DFT results

crystal & symmetry & theory & perceptual lightness L* & a* (CIELAB colour) & CIELAB b* & CIELAB chroma C* \\
\hline
AgZn₄Al & C2/c & r²SCAN & 89 & 0.00 & -3 & 3 \\